First-principles data

We ran PET-MAD-S 1.6 (machine-learned potential) on SnSi3O8 (Cmmm) and found that its unit cell volume (24 atoms) is 211.4 Å³.

When Sc2AlN3 (Immm) is calculated with DFT-PBE, the conventional cell volume is 127.3 Å³ and the number of atoms in the cell is 12.

When ZrTiTa4Mo6 (C2/m) is calculated with rMS-RPBEl, the unit cell volume (24 atoms) is 400.5 Å³.

We ran DFT (LDA) on L12 Cu₃Al (Pm-3m) and found that its cell volume V (4 atoms) is 46.57 Å³.

We ran DFT-PBEsol on FeB₂ (Pnma) and found that its volume of the unit cell is 84.54 Å³, its number of formula units Z is 4 and its volume per atom is 7.045 Å³.

When Y₂Al (I4/mcm) is calculated with r2SCAN+rVV10+SOC, the conventional cell volume (12 atoms) is 336.4 Å³.

When AlWCN (P3m1) is calculated with PET-MAD-S 1.6 (machine-learned potential), the unit cell volume is 46.90 Å³ and the number of atoms in the cell is 4.

We ran HSEsol on Ca₃InP₃ (Pnma) and found that its volume of the unit cell (28 atoms) is 657.2 Å³ and its volume per atom is 23.47 Å³.

When LaLuO₃ (R-3) is calculated with DFT-r2SCAN, the conventional cell volume (hexagonal axes, Z = 6) is 465.0 Å³.

We ran SCAN on B2 ScAg (Pm-3m) and found that its unit-cell volume is 39.24 Å³, its number of atoms in the cell is 2 and its volume per atom is 19.62 Å³.

When Cu₅S₄ (P-3m1) is calculated with r2SCAN+rVV10, the unit cell volume is 291.2 Å³, the number of atoms in the cell is 18 and the volume per atom is 16.18 Å³.

We ran MACE-MPA-0+D3(BJ) (machine-learned potential) on Ga₂AlAs₃ (Cmc2₁) and found that its unit-cell volume is 550.5 Å³ and its number of formula units Z is 4.

We ran DFT-r2SCAN on Hf₅Al₃ (P6₃/mcm) and found that its cell volume V is 321.9 Å³, its number of atoms in the cell is 16 and its volume per atom is 20.12 Å³.

When Ti₅As₂ (Pnma) is calculated with r2SCAN+rVV10, the unit cell volume is 452.8 Å³ and the number of atoms in the cell is 28.

We ran DFT-PBEsol on ScTaSn₂ (Pmn2₁) and found that its cell volume (Z = 2) is 169.4 Å³.

We ran DFT-r2SCAN on W₃NbC₄ (Cmm2) and found that its cell volume (16 atoms) is 170.9 Å³ and its volume per atom is 10.68 Å³.